Y4PdBi [P21/m] by DFT-r2SCAN -> palladium electric field gradient (Vzz) 15.9 ×10²¹ V/m², EFG asymmetry parameter η at the Pd site 0.78, Pd quadrupolar coupling magnitude 253 MHz, maximum palladium nuclear quadrupole resonance (NQR) frequency 69.4 MHz, bismuth electric field gradient (Vzz) -20.5 ×10²¹ V/m², EFG asymmetry parameter η at the Bi site 0.01
Zr3NbN [Pm-3m] by DFT-r2SCAN -> zirconium electric field gradient (Vzz) -12.6 ×10²¹ V/m², EFG asymmetry parameter η at the Zr site 0.00, Zr quadrupolar coupling magnitude 53.7 MHz, maximum zirconium nuclear quadrupole resonance (NQR) frequency 16.1 MHz, niobium electric field gradient (Vzz) 0.00 ×10²¹ V/m², nitrogen electric field gradient (Vzz) 0.00 ×10²¹ V/m²
C12H30IN6NaO6 [R-3] by r2SCAN+rVV10 -> iodine electric field gradient (Vzz) -2.92 ×10²¹ V/m², EFG asymmetry parameter η at the I site 0.00, I quadrupolar coupling magnitude 48.6 MHz, maximum iodine nuclear quadrupole resonance (NQR) frequency 14.6 MHz
CuCrTiS4 [Ima2] by DFT-r2SCAN -> copper electric field gradient (Vzz) -1.37 ×10²¹ V/m², EFG asymmetry parameter η at the Cu site 0.64, Cu quadrupolar coupling magnitude 7.30 MHz, maximum copper nuclear quadrupole resonance (NQR) frequency 3.89 MHz, chromium electric field gradient (Vzz) -1.14 ×10²¹ V/m², EFG asymmetry parameter η at the Cr site 0.84
Li2CaZrS4 [P2/m] by DFT-r2SCAN -> calcium electric field gradient (Vzz) 0.98 ×10²¹ V/m², EFG asymmetry parameter η at the Ca site 0.73, Ca quadrupolar coupling magnitude 0.966 MHz, maximum calcium nuclear quadrupole resonance (NQR) frequency 0.195 MHz, zirconium electric field gradient (Vzz) -7.19 ×10²¹ V/m², EFG asymmetry parameter η at the Zr site 0.12
Mn3Fe(PO4)6 [R3] by r2SCAN+U -> iron electric field gradient (Vzz) 0.09 ×10²¹ V/m², EFG asymmetry parameter η at the Fe site 0.00
ordered RbI0.5Br0.375Cl0.125 [R-3m] by r2SCAN+rVV10 -> bromine electric field gradient (Vzz) -1.60 ×10²¹ V/m², EFG asymmetry parameter η at the Br site 0.40, Br quadrupolar coupling magnitude 12.0 MHz, maximum bromine nuclear quadrupole resonance (NQR) frequency 6.13 MHz, chlorine electric field gradient (Vzz) -0.57 ×10²¹ V/m², EFG asymmetry parameter η at the Cl site 0.00
Rb2Tl2HgBr6 [C2/m] by r2SCAN+rVV10 -> rubidium electric field gradient (Vzz) -2.24 ×10²¹ V/m², EFG asymmetry parameter η at the Rb site 0.99, Rb quadrupolar coupling magnitude 7.22 MHz, maximum rubidium nuclear quadrupole resonance (NQR) frequency 4.16 MHz, thallium electric field gradient (Vzz) 3.80 ×10²¹ V/m², EFG asymmetry parameter η at the Tl site 0.28
TlHIF7 [P-1] by DFT-r2SCAN -> iodine electric field gradient (Vzz) -36.1 ×10²¹ V/m², EFG asymmetry parameter η at the I site 0.04, I quadrupolar coupling magnitude 600 MHz, maximum iodine nuclear quadrupole resonance (NQR) frequency 180 MHz
Rb2AlPu3O12 [C2/m] by r2SCAN+U -> rubidium electric field gradient (Vzz) 0.51 ×10²¹ V/m², EFG asymmetry parameter η at the Rb site 0.79, Rb quadrupolar coupling magnitude 1.65 MHz, maximum rubidium nuclear quadrupole resonance (NQR) frequency 0.904 MHz, aluminum electric field gradient (Vzz) -1.34 ×10²¹ V/m², EFG asymmetry parameter η at the Al site 0.07
Gd2(SO4)3 [R-3c] by DFT-r2SCAN -> gadolinium electric field gradient (Vzz) 2.80 ×10²¹ V/m², EFG asymmetry parameter η at the Gd site 0.00, Gd quadrupolar coupling magnitude 86.1 MHz, maximum gadolinium nuclear quadrupole resonance (NQR) frequency 43.0 MHz, sulfur electric field gradient (Vzz) 0.51 ×10²¹ V/m², EFG asymmetry parameter η at the S site 0.10
BaIr2GaAs [I4mm] by DFT-r2SCAN -> barium electric field gradient (Vzz) -13.6 ×10²¹ V/m², EFG asymmetry parameter η at the Ba site 0.00, Ba quadrupolar coupling magnitude 77.3 MHz, maximum barium nuclear quadrupole resonance (NQR) frequency 38.7 MHz, gallium electric field gradient (Vzz) 5.76 ×10²¹ V/m², EFG asymmetry parameter η at the Ga site 0.00